First-principles data

PdNi2 in C2/c
functional: MACE-MPA-0 (machine-learned potential)
volume of the conventional unit cell: 150.2 Å³
number of atoms in the cell: 12
volume per atom: 12.52 Å³

Sc5Sn3 in P63/mcm
functional: r2SCAN meta-GGA
volume of the conventional unit cell: 374.6 Å³
number of atoms in the cell: 16
volume per atom: 23.41 Å³

Rb2LiYI6 in Fm-3m
functional: HSE06 hybrid DFT
volume of the conventional unit cell (40 atoms): 1708 Å³

ordered Ga₀.₅Al₀.₅P₀.₅As₀.₅ in R3m
functional: DFT (PBEsol)
volume of the conventional unit cell (hexagonal axes): 258.1 Å³
number of atoms in the cell: 12